## Co2AlB2 (Cmmm), neutral Al vacancy
r2SCAN results
change of the net moment by a vacancy: 0.13 μB